{"compound": "Ba2Fe3CdAs4", "space_group": "P4/nmm, tetragonal", "system": "double counting: fixed, bands: r2scan, kelvin: 600", "method": "r2SCAN+DMFT at 600 K with a fixed double counting", "magnetic ions' share of the states at the poorer edge of the gap by DMFT, taken as 0 if there is no gap or a wide band sets it [%]": 0.00}
{"compound": "FeNi4Sn4", "space_group": "P63/mmc", "system": "double counting: fixed, bands: pbesol, kelvin: 600", "method": "PBEsol+DMFT at 600 K with a fixed double counting", "magnetic ions' share of the states at the poorer edge of the gap by DMFT, taken as 0 if there is no gap or a wide band sets it [%]": 0.00}
{"compound": "ScMnAu4", "space_group": "P4/mmm, tetragonal", "system": "double counting: fixed, bands: r2scan, kelvin: 600", "method": "r2SCAN+DMFT at 600 K with a fixed double counting", "magnetic ions' share of the states at the poorer edge of the gap by DMFT, taken as 0 if there is no gap or a wide band sets it [%]": 0.00, "mean lasting moment of the Mn atoms by DMFT [μB]": 3.81}
{"compound": "V5Fe10Ga4Si", "space_group": "I4/m, tetragonal", "system": "double counting: fixed, bands: pbesol, kelvin: 600", "method": "PBEsol+DMFT at 600 K with a fixed double counting", "magnetic ions' share of the states at the poorer edge of the gap by DMFT, taken as 0 if there is no gap or a wide band sets it [%]": 0.00, "mean lasting moment of the Fe atoms by DMFT [μB]": 0.28}
{"compound": "RbTiTe2", "space_group": "C2/m, monoclinic", "method": "PBEsol+DMFT at 600 K with a fixed double counting", "magnetic ions' share of the states at the poorer edge of the gap by DMFT, taken as 0 if there is no gap or a wide band sets it [%]": 0.00}
{"compound": "Mn23B6", "space_group": "Fm-3m, cubic", "method": "PBEsol+DMFT at 600 K with a fixed double counting", "magnetic ions' share of the states at the poorer edge of the gap by DMFT, taken as 0 if there is no gap or a wide band sets it [%]": 0.00, "mean lasting moment of the Mn atoms by DMFT [μB]": 1.71}
{"compound": "MnTiO3-II", "method": "PBEsol+DMFT at 600 K", "magnetic ions' share of the states at the poorer edge of the gap by DMFT, taken as 0 if there is no gap or a wide band sets it [%]": 4}
{"compound": "CaLaNi6Cu4", "space_group": "P6/mmm", "system": "double counting: fixed, kelvin: 600", "method": "PBEsol+DMFT at 600 K with a fixed double counting", "magnetic ions' share of the states at the poorer edge of the gap by DMFT, taken as 0 if there is no gap or a wide band sets it [%]": 0.00}
{"compound": "Sc3Co3InGe2", "space_group": "P-62m, hexagonal", "system": "double counting: fixed, kelvin: 600", "method": "PBEsol+DMFT at 600 K with a fixed double counting", "magnetic ions' share of the states at the poorer edge of the gap by DMFT, taken as 0 if there is no gap or a wide band sets it [%]": 0.00}
{"compound": "TiCr2GaC2", "space_group": "P63/mmc, hexagonal", "system": "double counting: fixed, bands: r2scan, kelvin: 600", "method": "r2SCAN+DMFT at 600 K with a fixed double counting", "magnetic ions' share of the states at the poorer edge of the gap by DMFT, taken as 0 if there is no gap or a wide band sets it [%]": 0.00}
{"compound": "Ta7MnC8", "space_group": "Fm-3m, cubic", "system": "j: 1.0, double counting: fixed, bands: r2scan, kelvin: 600", "method": "r2SCAN+DMFT at 600 K with J = 1 eV and a fixed double counting", "magnetic ions' share of the states at the poorer edge of the gap by DMFT, taken as 0 if there is no gap or a wide band sets it [%]": 0.00}
{"compound": "Cr3Ir7", "space_group": "C2/m, monoclinic", "method": "PBEsol+DMFT at 600 K with a fixed double counting", "magnetic ions' share of the states at the poorer edge of the gap by DMFT, taken as 0 if there is no gap or a wide band sets it [%]": 0.00}
{"compound": "G-phase Zr6Co7Al16", "method": "r2SCAN+DMFT at 600 K with a fixed double counting", "magnetic ions' share of the states at the poorer edge of the gap by DMFT, taken as 0 if there is no gap or a wide band sets it [%]": 0.00}
{"compound": "Th6Mn23-type Hf6Co23", "method": "PBEsol+DMFT at 600 K with a fixed double counting", "magnetic ions' share of the states at the poorer edge of the gap by DMFT, taken as 0 if there is no gap or a wide band sets it [%]": 0.00, "mean lasting moment of the Co atoms by DMFT [μB]": 0.53}
{"compound": "FeRh3", "space_group": "P-6m2, hexagonal", "system": "double counting: fixed, kelvin: 600", "method": "r2SCAN+DMFT at 600 K with a fixed double counting", "magnetic ions' share of the states at the poorer edge of the gap by DMFT, taken as 0 if there is no gap or a wide band sets it [%]": 0.00}
{"compound": "Ba5Nb5O14", "space_group": "P2/m, monoclinic", "method": "r2SCAN+DMFT at 600 K", "magnetic ions' share of the states at the poorer edge of the gap by DMFT, taken as 0 if there is no gap or a wide band sets it [%]": 0.00}
{"compound": "Nb4Mn8AlSn3", "space_group": "Pm-3m, cubic", "system": "double counting: fixed, bands: r2scan, kelvin: 600", "method": "r2SCAN+DMFT at 600 K with a fixed double counting", "magnetic ions' share of the states at the poorer edge of the gap by DMFT, taken as 0 if there is no gap or a wide band sets it [%]": 0.00}
{"compound": "V3Se4", "space_group": "C2/m, monoclinic", "method": "PBEsol+DMFT at 600 K with a fixed double counting", "magnetic ions' share of the states at the poorer edge of the gap by DMFT, taken as 0 if there is no gap or a wide band sets it [%]": 0.00}
{"compound": "LaFeGeSi", "space_group": "Cmcm, orthorhombic", "system": "double counting: fixed, bands: r2scan, kelvin: 600", "method": "r2SCAN+DMFT at 600 K with a fixed double counting", "magnetic ions' share of the states at the poorer edge of the gap by DMFT, taken as 0 if there is no gap or a wide band sets it [%]": 0.00}
{"compound": "Nb12Mn12Ge3Si5B4", "space_group": "P-6, hexagonal", "system": "double counting: fixed, bands: pbesol, kelvin: 600", "method": "PBEsol+DMFT at 600 K with a fixed double counting", "magnetic ions' share of the states at the poorer edge of the gap by DMFT, taken as 0 if there is no gap or a wide band sets it [%]": 0.00}
{"compound": "Ti12MnAl3", "space_group": "P-6m2, hexagonal", "system": "j: 0.55, double counting: fixed, bands: pbesol, kelvin: 600", "method": "PBEsol+DMFT at 600 K with J = 0.55 eV and a fixed double counting", "magnetic ions' share of the states at the poorer edge of the gap by DMFT, taken as 0 if there is no gap or a wide band sets it [%]": 0.00}
{"compound": "Ni2V8O15", "space_group": "C2/c, monoclinic", "system": "double counting: fixed, kelvin: 600", "method": "r2SCAN+DMFT at 600 K with a fixed double counting", "magnetic ions' share of the states at the poorer edge of the gap by DMFT, taken as 0 if there is no gap or a wide band sets it [%]": 0.00}
{"compound": "VNi", "space_group": "P4/mmm", "method": "PBEsol+DMFT at 600 K with a fixed double counting", "magnetic ions' share of the states at the poorer edge of the gap by DMFT, taken as 0 if there is no gap or a wide band sets it [%]": 0.00}
{"compound": "Ni2Pd5Te", "space_group": "C2/m", "system": "double counting: following, bands: pbesol, kelvin: 600", "method": "PBEsol+DMFT at 600 K", "magnetic ions' share of the states at the poorer edge of the gap by DMFT, taken as 0 if there is no gap or a wide band sets it [%]": 0.00}
{"compound": "calcite-type VBO3", "space_group": "R-3c", "system": "j: 0.2, double counting: following, bands: pbesol, kelvin: 600", "method": "PBEsol+DMFT at 600 K with J = 0.2 eV", "magnetic ions' share of the states at the poorer edge of the gap by DMFT, taken as 0 if there is no gap or a wide band sets it [%]": 91}
{"compound": "α-Sr2CrO4", "space_group": "I4/mmm, tetragonal", "method": "r2SCAN+DMFT at 600 K", "magnetic ions' share of the states at the poorer edge of the gap by DMFT, taken as 0 if there is no gap or a wide band sets it [%]": 0.00}
{"compound": "Fe3Pd13", "space_group": "P4/mmm, tetragonal", "system": "double counting: fixed, bands: pbesol, kelvin: 600", "method": "PBEsol+DMFT at 600 K with a fixed double counting", "magnetic ions' share of the states at the poorer edge of the gap by DMFT, taken as 0 if there is no gap or a wide band sets it [%]": 0.00}
{"compound": "NiPd3Cu2", "space_group": "P-3m1, trigonal", "system": "u: 5.0, j: 0.1, double counting: fixed, bands: pbesol, kelvin: 600", "method": "PBEsol+DMFT at 600 K with U = 5 eV, J = 0.1 eV and a fixed double counting", "magnetic ions' share of the states at the poorer edge of the gap by DMFT, taken as 0 if there is no gap or a wide band sets it [%]": 0.00}